According to RPA+ on r2SCAN's orbitals, interstitial Ag diffusion in indium(III) oxide (In2O3) (bixbyite, +1 charge state) (remark: this method missed its lab check) has a migration barrier (in all three dimensions) of 1.25 eV. At the HSE06 with spin–orbit coupling level, electron transport in rhombohedral thallium bismuth telluride (TlBiTe2) [R-3m] shows a highest power factor over relaxation time (with a coefficient of at least 100 microvolt per K, 300 K) of 7.1 ×10¹⁰ W/(m K² s) and a highest power factor over relaxation time (with a coefficient of at least 100 microvolt per K, 900 K) of 53 ×10¹⁰ W/(m K² s). According to r2SCAN+rVV10, the Sb2Te2Se(0001)/Ge(111) interface, coincidence cell 2 has a work of separation of 0.657 J/m², a shortest distance across of 2.78 Å and an interface dipole of -0.449 eV. According to HSE06, monoclinic Ta2CoMo6 [C2/m] has a formation energy of 0.00 eV/atom. According to r2SCAN with HSE06 band edges, TaSi2 on a ZnSe(001) substrate (remark: this method failed a lab check: a barrier's change between two contacts on one III–V crystal; this method failed a lab check: a barrier's change between two nitrides or other such compounds on Si or Ge) has an electron barrier of 1.11 eV and a hole barrier of 1.18 eV. According to r²SCAN, rhombohedral Pb3Zn2Se2Te3 [R3m] has a density of 7.138 g/cm³, a mean distance to the nearest neighbour of 2.832 Å, a lattice constant a of 4.298 Å, a lattice constant c of 56.40 Å and a mean distance from the Zn site to its 6 nearest neighbours of 3.008 Å. At the HSE06 level, trigonal Mg2ZnSb2 [P3m1] shows a calculated least direct gap of 1.29 eV. At the GGA-PBEsol level, CoRh6Pt [P4/mmm] shows a calculated band gap of 0.00 eV. According to HSE06, tetragonal BaZnSbF [P4/nmm] has a calculated least direct gap of 0.11 eV and a calculated band gap with spin-orbit coupling of 0.00 eV. According to r2SCAN+rVV10, Ba3AuN [P21/m] has a mean interband ε2 from 800 to 2500 nm of 15. According to r²SCAN, CaCu4Si2 [I4/mcm] has an absorption of a small sphere in water (400 to 700 nm) of 15 μm²/μm³ and an absorption of a small sphere in water (700 to 1350 nm) of 9.3 μm²/μm³. At the HSEsol level, orthorhombic Al3B2As5 [Imm2] (on the lattice of Ga3B2As5) shows a calculated band gap of 1.25 eV.